Computed values

crystal, space group, theory, remark, result
GeTiO4, Cmmm, LDA+U, -, cell volume (Z = 2) 118.9 Å³
GaAs, -, DFT-r2SCAN, -, cell volume (8 atoms) 183.2 Å³
Li2MnIrO6, C2, r2SCAN+U, -, cell volume (Z = 2) 207.2 Å³
Ba3ZrSn2O9, P-3m1, DFT-PBEsol, -, cell volume 212.9 Å³; number of formula units Z 1
SbFeO3, R3c, GAM, not the ground state; doubtful, "cell volume (hexagonal axes, 30 atoms) 447.3 Å³; volume per atom 14.91 Å³"
PbZn5S6, P3m1, DFT-PBE, -, cell volume 268.2 Å³; number of atoms in the cell 12
LaAgOTe, P3m1, DFT (LDA), -, cell volume (4 atoms) 97.85 Å³
Cu3AgSn5, I-4m2, DFT-PBEsol, -, cell volume (18 atoms) 371.5 Å³
Pr2MoO6, I4_1/acd, DFT-r2SCAN, -, cell volume 1054 Å³; number of formula units Z 8
double perovskite Ba2InNbO6, -, r2SCANh, -, cell volume 568.4 Å³; number of atoms in the cell 40; volume per atom 14.21 Å³
rock-salt AgBr, -, PBE+D3, -, cell volume 192.5 Å³; number of formula units Z 4; volume per atom 24.06 Å³
CaCu(SeO3)2, C2/c, r2SCAN+U, -, cell volume (Z = 4) 567.6 Å³
Ca5Cd, P4/mmm, DFT (LDA), -, cell volume 199.8 Å³; number of atoms in the cell 6; volume per atom 33.30 Å³
PaUW2B6, P-6m2, DFT-PBE, -, cell volume (10 atoms) 119.9 Å³
CsKS, Pnma, DFT-PBEsol, -, cell volume 405.4 Å³; number of atoms in the cell 12; volume per atom 33.78 Å³
Ti3SnO, Cmcm, PET-OMat-S (machine-learned potential), -, cell volume (20 atoms) 301.4 Å³